DFT results

| compound | space group | case | method | N adsorption energy (r2SCAN) [eV] |
|---|---|---|---|---|
| Y5CSe4 | I4/m | (001) surface | r2SCAN | -1.44 |